Simulation summary

Formula & Symmetry & System & Method & Remark & Defect formation energy [eV] \\
\hline
La$_{8}$AsTe$_{4}$S$_{3}$ & R-3m & neutral antisite Te on the S sublattice, 32 atoms per supercell, pure elements as reference & rev-vdW-DF2 & doubtful: it includes the strain energy of another functional's geometry & 1.71 \\